LDA run on Cd2Sb2O7 [C2/m] (remark: doubtful: it relaxed to a cell whose proportions differ from the given one's by over 8%) finished: calculated lowest direct band-gap energy E_dir = 1.103 eV
r2SCAN run on Hf2Nb2Rh [I4/mmm, no. 139] finished: worst-axis ρ0λ = 22.7 ×10⁻¹⁶ Ω m²